formula, symmetry, system, method, remark, result
HfSnSi₂O₇, "C2, #5", niobium substituting for hafnium, r2SCAN with HSE06 band edges, -, (+/0) level relative to the valence band maximum 2.05 eV; (0/-) level relative to the valence band maximum 2.80 eV; (-/2-) level relative to the valence band maximum 3.27 eV; (-/2-) level's depth below the conduction band minimum 0.89 eV
Tl₂Cu₂AuBr₆, "P1̄, #2", -, r2SCAN+rVV10 shifted to the HSE06 gap, -, n(589 nm) at 12° from the b axis 1.74; refractive index at 589 nm in a direction 34° from the a axis 2.23; principal index of refraction at λ = 589 nm with vibration direction 43° from c 2.42
CaBi2O3(TeO3), R3, -, r²SCAN, -, compression modulus 43 GPa
BeSiAsP, "Cc, #9", oxygen substituting for phosphorus, HSE, -, (+/0) level relative to the valence band maximum 1.15 eV; (+/0) level's depth below the conduction band minimum 0.56 eV; (0/-) level relative to the valence band maximum 1.23 eV; (0/-) level's depth below the conduction band minimum 0.48 eV
Sc₄NiGa₁₂, "Im3̄m, #229", -, r²SCAN, -, elastic stiffness constant C11 174 GPa; elastic stiffness constant C12 53.9 GPa; elastic stiffness constant C44 54.8 GPa
CaTaAsO₆, "P3̄1c, #163", -, r²SCAN, -, compression modulus 120 GPa
YZrCu4, P4/mmm, -, r²SCAN, -, mean net atomic charge of Y from Bader analysis 1.51 e; mean net atomic charge of Zr from Bader analysis 1.41 e; mean net atomic charge of Cu from Bader analysis -0.73 e
Fd-3m SrPd2(110) on R-3c LaAlO3(10-14), -, -, r2SCAN+rVV10 with HSE06 band edges, this method failed a lab check: a barrier's change between two metals on one substrate, Schottky barrier height for electrons 1.92 eV; Schottky barrier height for holes 3.32 eV
MoO3-II, P21/m, "S on O's site, site 2e at 0.6 0.25 0.18", r2SCAN+rVV10 with HSE06 band edges, -, number of singly occupied orbitals in the +4 charge state 0.00; number of singly occupied orbitals in the +3 charge state 1; number of singly occupied orbitals in the +2 charge state 0.00; number of singly occupied orbitals in the 0 charge state 0.00; number of singly occupied orbitals in the -1 charge state 1
Na₃Y₃(BO₃)₄, "P6₃mc, #186", -, the Bethe-Salpeter equation for an X-ray absorption spectrum (on r2SCAN's bands), at one of O's 3 sites, O K-edge XANES first-peak cross section (BSE) 1.94 Mb
Mn6FeGaO2, Fm-3m, -, BLYP, doubtful: it includes the strain energy of another functional's geometry, E_f -0.42 eV atom⁻¹
Sr₂ZnAl₃, "Cm, #8", -, GGA-PBEsol, -, E_f -0.26 eV atom⁻¹
Mn₂Pd₄Au₃, "C2/m, #12", -, r²SCAN, -, n(Mn 3d) per atom summed over filled states 5.4; Mn 3d-band center vs. E_F (occupied states) -3.31 eV; n(Pd 4d) per atom summed over filled states 9.4; Pd 4d-band center vs. E_F (occupied states) -2.60 eV; n(Au 5d) per atom summed over filled states 9.7; Au 5d-band center vs. E_F (occupied states) -4.58 eV
Ag₂HgCl₂Br₂, "C2, #5", -, LDA, -, electron band mass 0.27 mₑ
HfMoCo4, F-43m, -, r²SCAN, -, local magnetic moment on Hf -0.14 μB; local magnetic moment on Mo 1.05 μB; local magnetic moment on Co 1.76 μB
C₂₂H₁₄N₂, "P1̄, #2", -, r2SCAN+rVV10 shifted to the HSE06 gap, -, calculated absorption onset energy minus bandgap 0.16 eV; absorption threshold for vertical transitions at α = 10 μm⁻¹ 3.94 eV; absorption coefficient at 589 nm from direct transitions 0.00 per μm; ideal solar cell efficiency for a 0.5 μm thick absorber with direct absorption only 1.2 %
GdCuAl₂, "Cmmm, #65", -, r²SCAN, -, magnitude of C_Q(Cu) 3.35 MHz; highest zero-field quadrupole resonance frequency of the Cu nuclei 1.85 MHz
TiSn2S2Te2Se2, C2/m, -2% biaxial strain in the (100) plane, r2SCAN+D3(BJ), -, density of electronic states g(E) within roughly 0.2 eV on either side of the Fermi level 0.265 states/eV per atom; elastic strain energy 3.692 meV/atom; average of the two in-plane principal stresses (tension taken as positive) -1.087 GPa
La₂MgZrO, "P4/mmm, #123", -, r²SCAN, -, EFG tensor eigenvalue V_zz for O -2.79 ×10²¹ V/m²; quadrupole asymmetry parameter for oxygen 0.00; magnitude of C_Q(O) 1.73 MHz; highest zero-field quadrupole resonance frequency of the O nuclei 0.518 MHz
MoRh6Ir2, C2/m, -, r²SCAN, -, calculated band gap 0.00 eV
Ga₄S₄TeSe, "Cm, #8", lattice fixed to that of Al₄S₄TeSe, rev-vdW-DF2, -, density of electronic states g(E) within roughly 0.2 eV on either side of the Fermi level 0.179 states/eV per atom
Be2SeS, I-42d, at 300 K, r²SCAN, -, median free path ℓ of the phonons that carry heat 310 nm; median group velocity of heat-carrying phonons 3.8 km s⁻¹; median relaxation time of heat-carrying phonons 82 ps
CrMnAl, "I4mm, #107", "(001) surface, terminated by Cr over Mn", r²SCAN, -, work function φ 3.94 eV
V₆AuAs, "Pm3̄, #200", -, r²SCAN, -, interband contribution to ε_2 at 3 eV 21; interband contribution to ε_2 at 5 eV 8.8